Computed values

Q: What does r2SCAN meta-GGA give for CsTaNbS4 (Pm)?
A: The volume of the conventional unit cell (14 atoms) is 346.6 Å³ and the volume per atom is 24.76 Å³.

Task: estimate the r2SCAN meta-GGA result for Ti6Ga2BC (Fm-3m).
Answer: unit cell volume 587.9 Å³ and number of formula units Z 4

Task: estimate the MACE-MPA-0 (machine-learned potential) result for BaCaRu2O6 (Imm2).
Answer: unit cell volume (20 atoms) 253.6 Å³ and volume per atom 12.68 Å³

Task: estimate the DFT (PBEsol) result for GeZrO3 (R3m) (remark: doubtful: two programs disagree under PBEsol).
Answer: conventional cell volume (hexagonal axes, Z = 3) 212.7 Å³ and volume per atom 14.18 Å³

Q: What does r2SCAN+U give for KFe5O6 (P1)?
A: The unit cell volume is 132.1 Å³ and the number of formula units Z is 1.

Task: estimate the DFT (PBEsol) result for SrHF (F-43m).
Answer: cell volume V (12 atoms) 192.3 Å³

Q: What does r2SCAN+D3(BJ)-ATM give for Sb2O2S (Pnnm)?
A: The unit cell volume (Z = 2) is 170.0 Å³.

Q: What does SCAN give for Bi12GeO20 (I23)?
A: The unit cell volume (Z = 2) is 1048 Å³.